HSE06 predicts that trigonal Ba6NiAu (P-31c) has a lowest optical phonon at the zone centre (negative if imaginary) of 25.86 cm⁻¹.
r2SCAN predicts that tetragonal SrY2Mg3 (P4/mmm) has an elastic constant (C11) of 47.1 GPa, an elastic constant (C12) of 28.9 GPa, an elastic constant (C13) of 26.2 GPa, an elastic constant (C33) of 49.1 GPa, an elastic constant (C44) of 31.0 GPa and an elastic constant (C66) of 37.8 GPa.
r²SCAN with HSE06 band edges gives P on Si's site in hexagonal WSi2 (P6222) (in the growth that favours it most) (remark: further charges may be stable) a formation energy with Fermi level in mid gap of 1.46 eV.
r²SCAN+rVV10 with HSE06 band edges gives the CaI2(0001)/BaAgP(0001) heterojunction a valence offset (film less substrate) of -4.03 eV and a conduction offset (film less substrate) of -0.489 eV.
r²SCAN+rVV10 gives La5GaTe8 (I-4) an energy above hull of 31 meV/atom, a cohesive energy of 4.84 eV/atom, a density of 6.57 g/cm³ and a formation energy with spin-orbit coupling of -1.675 eV/atom.
r2SCAN predicts that tetragonal V5Mo4Rh (P4/mmm) has a field gradient Vzz (Rh) of -8.88 ×10²¹ V/m² and a field gradient's asymmetry (Rh) of 0.00.
r²SCAN+U gives monoclinic VO(SeO3) (P21/c) (600 K) a lattice thermal conductivity (a) of 1.5 W/(m K), a lattice thermal conductivity (b) of 2.3 W/(m K) and a lattice thermal conductivity (c) of 2.7 W/(m K).
HSE06 predicts that BaV4O8 (C2/m) has a calculated band gap of 1.9 eV.
HSE06+D3 predicts that orthorhombic Xe (Fmmm) has a calculated band gap of 7.3 eV. When Xe (solid, Fm-3m) is measured, the band gap is 9.28 eV (exciton absorption spectrum).
r²SCAN+rVV10 predicts that monoclinic Tl2YAuS3 (C2/c) has a density of 7.21 g/cm³, an energy above competing phases of 57 meV/atom and a cohesive energy of 4.22 eV/atom.
r²SCAN shifted to the HSE06 gap with spin–orbit coupling predicts that monoclinic LaSnTe3 (C2/m) has a refractive index at 589 nm (at 24° from a) of 4.26, a refractive index at 589 nm (along b) of 4.25 and a refractive index at 589 nm (at 39° from c) of 5.10.
r²SCAN+rVV10 predicts that monoclinic Ni2MnS6 (C2/m) has a magnetic moment of 0.0 μB per atom.